Mg₄S₂SeTe (#12) by LDA (remark: doubtful) => hole effective mass mh* harmonically averaged over directions 0.391 m_e
GaCsBr₆ (#1) by PBEsol (remark: doubtful) => hole effective mass mh* harmonically averaged over directions 2.254 m_e
C30H18 (C2/c), at 4 GPa by non-SCC DFTB+LJ (tight binding) => hole effective mass mh* harmonically averaged over directions 3.437 m_e
C₇H₄I₂Se (#11) by rVV10 (remark: doubtful) => hole effective mass mh* harmonically averaged over directions 1.286 m_e
MgCdGe2As4 (I-4) by SCAN => hole effective mass mh* harmonically averaged over directions 0.118 m_e
COSe (#160) by TASK => hole effective mass mh* harmonically averaged over directions 3.409 m_e
Al₃PAsSb (#21) by PBEsol => hole effective mass mh* harmonically averaged over directions 0.240 m_e, Voigt–Reuss–Hill shear modulus 36.71 GPa, E_VRH 93.49 GPa, Poisson's ratio νH in the Hill approximation 0.273, theoretical Vickers hardness (Hv, empirical model) 5.544 GPa
YSiTe₃ (#162) by LDA+SOC => hole effective mass mh* harmonically averaged over directions 0.294 m_e
Tl₂Na₃Br₅ (#12) by HSEsol => hole effective mass mh* harmonically averaged over directions 0.889 m_e
Pb₆Se₅Te (#12) by r2SCAN (remark: doubtful) => hole effective mass mh* harmonically averaged over directions 0.135 m_e
VLiTe₂ (#194) by PBEsol => hole effective mass mh* harmonically averaged over directions 1.543 m_e, Voigt–Reuss–Hill shear modulus 35.09 GPa, E_VRH 86.43 GPa, elastic stiffness coefficient c11 112.3 GPa, elastic stiffness coefficient c12 30.89 GPa
Bi₂Li₂O₂SSe (#99) by rev-vdW-DF2 (remark: doubtful) => hole effective mass mh* harmonically averaged over directions 0.779 m_e
C8H8OSe2 (P-1), at 0.5 GPa by r2SCAN+rVV10 => hole effective mass mh* harmonically averaged over directions 2.082 m_e
NaLiScSbS4 (P2/m) by TM => hole effective mass mh* harmonically averaged over directions 0.320 m_e, energy relative to the composition-weighted average of Na₂ScSbS₄ and Li₂ScSbS₄ in their P2/m forms 0.284 meV atom⁻¹
Al₂Sc₂BaO₇ (#176), at 4.5 GPa by HSE06 (remark: doubtful) => hole effective mass mh* harmonically averaged over directions 2.217 m_e
RbCaH₃ (rubidium calcium hydride) (#221) by r2SCAN => hole effective mass mh* harmonically averaged over directions 1.638 m_e, Voigt–Reuss–Hill shear modulus 20.66 GPa, E_VRH 48.96 GPa, elastic stiffness coefficient c11 56.14 GPa, elastic stiffness coefficient c12 10.74 GPa, elastic stiffness coefficient c44 19.41 GPa
BiYNa₂Se₄ (#10) by PBEsol => hole effective mass mh* harmonically averaged over directions 0.437 m_e, Voigt–Reuss–Hill shear modulus 23.92 GPa, E_VRH 59.63 GPa, Poisson's ratio νH in the Hill approximation 0.246, isotropic aggregate VP 3.652 km s⁻¹
CaSrGe₄O₁₀ (#1) by TASK (remark: doubtful) => hole effective mass mh* harmonically averaged over directions 2.792 m_e
Al₂PbSi₂O₈ (#147) by r2SCAN (remark: doubtful) => hole effective mass mh* harmonically averaged over directions 2.502 m_e
Ga2AlAs2P (P3m1) by WC => hole effective mass mh* harmonically averaged over directions 0.172 m_e
Pb₂SrTe₃ (#164) by SCAN+rVV10 => hole effective mass mh* harmonically averaged over directions 0.238 m_e
Ge₂Bi₂Se₅, two-dimensional crystal, +1% biaxial strain in its plane by r2SCAN => hole effective mass mh* harmonically averaged over directions 1.022 m_e, E_strained − E_unstrained 1.374 meV atom⁻¹, mean normal membrane stress (tension positive) 1.574 N/m
Rb2SeBr4I2 (C2/m) by BEEF-vdW (remark: doubtful) => hole effective mass mh* harmonically averaged over directions 1.371 m_e
ZrAg₂Cs₂S₃Se (#1) by r2SCAN (remark: doubtful) => hole effective mass mh* harmonically averaged over directions 0.893 m_e